First-principles data

crystal; space group; functional; result
Zn3SnSe2Te2; R3m; r²SCAN; "cell volume (hexagonal axes, Z = 3) 553.3 Å³; volume per atom 23.05 Å³"
Nb5Mo; Cmmm; r²SCAN; "cell volume (Z = 2) 210.8 Å³; volume per atom 17.57 Å³"
LiK2BiF6; R-3; HSE06; "cell volume (hexagonal axes, 30 atoms) 477.5 Å³; volume per atom 15.92 Å³"
Zr2MnNi2; Immm; PBEsol; cell volume (10 atoms) 153.5 Å³